Within r²SCAN, LiZr2S3 in P6322 is found to have a calculated VBM–CBM gap of 0.0 eV.
Within r²SCAN, SrPt2AuB in P4mm, #99 is found to have a calculated VBM–CBM gap of 0.0 eV.